Simulation summary

Within DFT-r2SCAN, IrTaO4 (iridium tantalum oxide) [I4_1md] is found to have a unit-cell volume of 272.5 Å³ and a number of atoms in the cell of 24. Within DFT-r2SCAN, Hf6NTe2 [P21212] is found to have a unit-cell volume of 399.4 Å³, a number of formula units Z of 2 and a volume per atom of 22.19 Å³. Sc2AlY3N6 (scandium aluminum yttrium nitride) [P2/m] was studied in DFT-r2SCAN, where its unit-cell volume (Z = 1) equals 151.0 Å³ and its volume per atom equals 12.58 Å³. Within DFT-HSE06, Ti4CdC2P [P-6m2] is found to have a unit-cell volume of 109.1 Å³ and a number of atoms in the cell of 8. Ag16Zn8WSi7O32 [P1] was studied in r²SCANh, where its unit-cell volume equals 851.8 Å³ and its number of atoms in the cell equals 64. Nb2O5 (niobium oxide) [C2/m] was studied in vdW-DF3-opt2, where its unit-cell volume equals 235.8 Å³ and its number of formula units Z equals 2. AuZnAs (gold zinc arsenide) [P-43m] was studied in DFT-PBEsol, where its unit-cell volume equals 228.4 Å³ and its number of formula units Z equals 4. Within EAM (force field), CuZr [Pm-3m] is found to have a unit-cell volume (Z = 1) of 32.47 Å³ and a volume per atom of 16.23 Å³. BiGa2AlN4 (bismuth gallium aluminum nitride) [I-4] was studied in DFT-r2SCAN, where its unit-cell volume (16 atoms) equals 209.6 Å³. Sr4V4O11 [Pm] was studied in r²SCAN+U, where its unit-cell volume (19 atoms) equals 236.4 Å³. Within HSEsol, BiTiTaO6 [Pna21] is found to have a unit-cell volume (Z = 4) of 431.6 Å³. Within DFT-r2SCAN, Zn23Be2S24 (zinc beryllium sulfide) [Cm] is found to have a unit-cell volume of 1871 Å³, a number of formula units Z of 2 and a volume per atom of 19.09 Å³. Within r²SCAN+rVV10, Sn5SbTe4 [I4/mmm] is found to have a unit-cell volume of 621.0 Å³ and a number of formula units Z of 2. Ag2CdSiTe3Se [Cm] was studied in r²SCAN+rVV10, where its unit-cell volume equals 470.7 Å³ and its number of atoms in the cell equals 16. BaMg3Al2Ge2O10F2 [C2] was studied in DFT-HSE06, where its unit-cell volume equals 515.6 Å³ and its number of formula units Z equals 2. Within MACE-MPA-0+D3(BJ) (machine-learned potential), Na2SrCaMg2Si2N6 [C2] is found to have a unit-cell volume of 353.3 Å³ and a number of formula units Z of 2.